Simulation summary

AgAl<sub>3</sub>As<sub>2</sub>Se<sub>2</sub> (P-4m2), arsenic-on-aluminum antisite (As<sub>Al</sub>), site 1d at 0 0 0.5, in the growth that favours it most / r²SCAN with HSE06 band edges (remark: further charges may be stable) / formation energy (charge +1, Fermi level at VBM): 0.58 eV / formation energy (charge 0, Fermi level at VBM): 1.48 eV